## amorphous Si73H27 (mass density 2.288 g cm⁻³)
r2SCAN+rVV10 results
remark: a learned potential made the glass
harmonic cV at 500 K: 0.979 J g⁻¹ K⁻¹
harmonic cV at 600 K: 1.02 J g⁻¹ K⁻¹

## orthorhombic copper thiogallate in Pmn21
r2SCAN + SOC results
remark: The undoped crystal's own electrons and holes change the coefficient by 10 μV/K or more up to 10¹⁹ per cm³ at 300 K, up to 10²⁰ at 600 K and up to 10²⁰ at 900 K, and the second set's often at heavier doping and lower temperature too. Those values, of which some even have their sign reversed, hang on the gap, and on giving electrons and holes the same relaxation time. r2SCAN can close a real gap. HSE06 gives these bands a gap of 0.73 eV
intrinsic S at T = 300 K (DOS scattering model): -73 μV K⁻¹
intrinsic S at T = 600 K (DOS scattering model): -64 μV K⁻¹
intrinsic S at T = 900 K (DOS scattering model): -57 μV K⁻¹

## K3V2Cl7 in I4/mmm
r2SCAN+U+rVV10 results
ΔHf: -1.9 eV atom⁻¹

## trigonal InAl2Sb3 in P3m1, carriers: holes
PBEsol, with HSE06's band energies results
acoustic-phonon contribution to the hole resistivity, to the nearest 5%: 10 %
m*_DOS,h (HSE06 bands): 0.29 m₀

## tetragonal Co2NiAg (100) surface in I4/mmm, 5.4 Å thick
PBEsol results
calculated bandgap energy: 0.0 eV

## monoclinic Ca4GeN4 in P21/c, N interstitial
r2SCAN with HSE06 band edges results
zero-phonon line (ZPL) for hole capture at q = 0: 1.28 eV
Franck–Condon shift for hole capture at charge 0: 0.71 eV
mean energy of the phonons coupled to hole capture by a centre of charge 0: 67 meV
lower bound on the HR factor for hole capture at charge 0: 10.5
classical barrier ΔEb for non-radiative hole capture in the 0 charge state: 0.12 eV
emission peak energy for radiative hole capture in charge state 0: 0.58 eV

## monoclinic BaSrBi4O12 in C2/m
mBJ results
me*: 0.65 m₀

## orthorhombic Rb2ZnH4 in Pnma, Zn monovacancy, in equilibrium with the host's decomposition products
r2SCAN with HSE06 band edges results
formation energy at the VBM for charge state +2: -3.22 eV
formation energy at the VBM for charge state -2: 10.17 eV

## davemaoite (monocalcium silicate) in Pm-3m
WC results
harmonic average of the effective mass of holes over crystal directions: 0.853 m₀

## PbZr(BO3)2 in R-3c
r²SCAN results
average volume of lead atoms by Bader partitioning: 21.6 Å³
average volume of zirconium atoms by Bader partitioning: 10.0 Å³
average volume of boron atoms by Bader partitioning: 1.6 Å³
average volume of oxygen atoms by Bader partitioning: 15.0 Å³

## orthorhombic CrNi14Si in Pmmm
r²SCAN results
remark: the magnetic order is undecided
total magnetic moment per atom: 0.7 μB/atom

## WSeS in P-6m2, temperature: 300
r2SCAN+rVV10 results
Γ_4ph/Γ_total of heat-carrying phonons at 300 K (r2SCAN, BTE): 4.0 %
κ-weighted median phonon MFP (r2SCAN, BTE, 300 K): 281.5 nm

## BaSrCl4 in R-3m
GLLB-SC results
me*: 0.43 m₀

## rhombohedral HfPtS2 in R-3m
PBEsol results
lowest Γ-point phonon frequency excluding acoustic modes (imaginary reported as negative): 58.37 cm^-1

## rhombohedral RbTmS2 (0001) surface in R-3m, outermost layer a half-occupied layer of Rb, subsurface S
r2SCAN+rVV10 results
remark: The ionisation energy lies outside the usual range, so it may be wrong
surface energy: 0.7 J m-2

## rhombohedral octalithium stannate in R-3, temperature: 300 K
r²SCAN results
frequency below which phonons contribute 50% of κL: 86 cm^-1
frequency below which phonons contribute 90% of κL: 213 cm^-1